Formula, Symmetry, Theory, Result
Ba6PtAg3, "P21/c, no. 14", r²SCAN, average net Bader charge per Ba atom 1.03 e; average net Bader charge per Pt atom -1.85 e; average net Bader charge per Ag atom -1.45 e
CuSbS2 (copper antimony disulphide), "Cc, no. 9", r²SCAN, average net Bader charge per Cu atom 0.52 e; average net Bader charge per Sb atom 1.16 e; average net Bader charge per S atom -0.84 e
Ca4InGe, "C2/c, no. 15", r²SCAN, average net Bader charge per Ca atom 1.26 e; average net Bader charge per In atom -2.94 e; average net Bader charge per Ge atom -2.11 e
ScPuBr4, "P-1, no. 2", r2SCAN+rVV10, average net Bader charge per Sc atom 1.51 e; average net Bader charge per Pu atom 1.45 e; average net Bader charge per Br atom -0.74 e
ScRh6GeP3, "P-6, no. 174", r²SCAN, average net Bader charge per Sc atom 1.71 e; average net Bader charge per Rh atom -0.28 e; average net Bader charge per Ge atom 0.37 e; average net Bader charge per P atom -0.14 e
TlCuPSe3, "P21/c, no. 14", r²SCAN, average net Bader charge per Tl atom 0.61 e; average net Bader charge per Cu atom 0.34 e; average net Bader charge per P atom 0.38 e; average net Bader charge per Se atom -0.45 e
Fe3Rh2Pd, "P4/mmm, no. 123", r²SCAN, average net Bader charge per Fe atom 0.66 e; average net Bader charge per Rh atom -0.69 e; average net Bader charge per Pd atom -0.62 e
Mn6Fe7, R-3m, r²SCAN, average net Bader charge per Mn atom 0.34 e; average net Bader charge per Fe atom -0.29 e
AuIn2Ga2, "P4/mbm, no. 127", r²SCAN, average net Bader charge per Au atom -0.85 e; average net Bader charge per In atom 0.30 e; average net Bader charge per Ga atom 0.13 e
Zr5Pt, P4/mmm, r²SCAN, average net Bader charge per Zr atom 0.42 e; average net Bader charge per Pt atom -1.87 e
HfZrTiPd4As4, "Pm, no. 6", r²SCAN, average net Bader charge per Hf atom 1.79 e; average net Bader charge per Zr atom 1.66 e; average net Bader charge per Ti atom 1.45 e; average net Bader charge per Pd atom -0.46 e; average net Bader charge per As atom -0.77 e
KCeP4O12, "P21, no. 4", r2SCAN+U, average net Bader charge per K atom 0.90 e; average net Bader charge per Ce atom 2.37 e; average net Bader charge per P atom 3.88 e; average net Bader charge per O atom -1.57 e